First-principles data

chalcopyrite BeSiAs2 [I-42d] by r2SCAN+rVV10 → shear modulus 64 GPa, Young's modulus 154 GPa
BaAgAl [C2/m] by r2SCAN → shear modulus 15.1 GPa, Young's modulus 39.8 GPa, Poisson ratio 0.32, density 5.15 g/cm³, hydrostatic bulk modulus 35.5 GPa, universal anisotropy index 3.8
Hf2PdPtSn2 [Pm] by r2SCAN → shear modulus 68.7 GPa, Young's modulus 178 GPa, Poisson ratio 0.29, density 11.7 g/cm³, hydrostatic bulk modulus 143 GPa, universal anisotropy index 0.14
Sc3GaS6 [R3] by r2SCAN → shear modulus 31 GPa, Young's modulus 84 GPa
Gd4Si3 [I-43d] by r2SCAN → shear modulus 44 GPa, Young's modulus 109 GPa
Y2Pt4Ga5 [Fmmm] by r2SCAN → shear modulus 55.3 GPa, Young's modulus 146 GPa, Poisson ratio 0.32, density 10.9 g/cm³, hydrostatic bulk modulus 137 GPa, universal anisotropy index 0.11
La4GeP2Se [P2/m] by r2SCAN+rVV10 → shear modulus 42.0 GPa, Young's modulus 105 GPa, Poisson ratio 0.25, density 5.61 g/cm³, hydrostatic bulk modulus 71.5 GPa, universal anisotropy index 1.0
Tb2FeC4 [Ibam] by r2SCAN+rVV10 → shear modulus 70 GPa, Young's modulus 183 GPa
C14 Ta2Ni3Si by r2SCAN → shear modulus 130 GPa, Young's modulus 330 GPa
MoMn2B4 [Immm] by r2SCAN → shear modulus 205 GPa, Young's modulus 488 GPa
DyCoSi2 [Cmcm] by r2SCAN → shear modulus 66.3 GPa, Young's modulus 171 GPa, Poisson ratio 0.29, density 7.21 g/cm³, hydrostatic bulk modulus 134 GPa, universal anisotropy index 0.19
Rh6AgIn5 [Cmmm] by r2SCAN → shear modulus 72 GPa, Young's modulus 190 GPa